Computed values

crystal & space group & functional & result \\
\hline
Hf2IrNi3Si4 & P-4m2, no. 115 & r2SCAN & ε2 at 0.5 eV excluding the intraband (Drude) term 43; ε2 at 0.75 eV excluding the intraband (Drude) term 31; ε2 at 1 eV excluding the intraband (Drude) term 26; ε2 at 1.25 eV excluding the intraband (Drude) term 22; ε2 at 1.5 eV excluding the intraband (Drude) term 19; ε2 at 2 eV excluding the intraband (Drude) term 18 \\
DyNiSn & Pnma & r2SCAN & ε2 at 3 eV excluding the intraband (Drude) term 12; ε2 at 5 eV excluding the intraband (Drude) term 9.1 \\
Ti4CAs2N & P-3m1 & r2SCAN & ε2 at 0.5 eV excluding the intraband (Drude) term 49; ε2 at 0.75 eV excluding the intraband (Drude) term 37; ε2 at 1 eV excluding the intraband (Drude) term 31; ε2 at 1.25 eV excluding the intraband (Drude) term 27; ε2 at 1.5 eV excluding the intraband (Drude) term 23; ε2 at 2 eV excluding the intraband (Drude) term 20 \\
Sc4Rh2Pt & R-3m & r2SCAN & ε2 at 3 eV excluding the intraband (Drude) term 8.5; ε2 at 5 eV excluding the intraband (Drude) term 12 \\
Pd2Tl & Pnma, no. 62 & r2SCAN & ε2 at 3 eV excluding the intraband (Drude) term 9.7; ε2 at 5 eV excluding the intraband (Drude) term 6.7 \\
Ge2Ho2Mg & P4/mbm, no. 127 & r2SCAN & ε2 at 0.5 eV excluding the intraband (Drude) term 16; ε2 at 0.75 eV excluding the intraband (Drude) term 20; ε2 at 1 eV excluding the intraband (Drude) term 17; ε2 at 1.25 eV excluding the intraband (Drude) term 14; ε2 at 1.5 eV excluding the intraband (Drude) term 15; ε2 at 2 eV excluding the intraband (Drude) term 19 \\
Ta2Ni3B2 & Cmmm & r2SCAN & ε2 at 3 eV excluding the intraband (Drude) term 17; ε2 at 5 eV excluding the intraband (Drude) term 9.1 \\
Ba4OPd2 & I4/mmm, no. 139 & r2SCAN & ε2 at 0.5 eV excluding the intraband (Drude) term 36; ε2 at 0.75 eV excluding the intraband (Drude) term 23; ε2 at 1 eV excluding the intraband (Drude) term 11; ε2 at 1.25 eV excluding the intraband (Drude) term 3.8; ε2 at 1.5 eV excluding the intraband (Drude) term 3.0; ε2 at 2 eV excluding the intraband (Drude) term 11 \\